* KAs (P212121): r2SCAN D_calc 3.02 g/cm³, energy above the lowest-energy combination of other phases -24 meV atom⁻¹, crystal binding energy relative to isolated atoms 2.45 eV/atom
* Sr2GaO3Cl (P4/nmm): r2SCAN D_calc 4.98 g/cm³, energy above the lowest-energy combination of other phases -5 meV atom⁻¹, crystal binding energy relative to isolated atoms 5.06 eV/atom
* TiAl2 (Immm): r2SCAN D_calc 3.50 g/cm³, energy above the lowest-energy combination of other phases 270 meV atom⁻¹, crystal binding energy relative to isolated atoms 4.16 eV/atom, Fermi-level density of states 0.83 per eV per atom [measured: TiAl2 (I41/amd): density = 3.512 g/cm³ (X-ray density)]
* BaPt2O4 (P-1): r2SCAN D_calc 9.75 g/cm³, crystal binding energy relative to isolated atoms 4.96 eV/atom, Fermi-level density of states 0.318 per eV per atom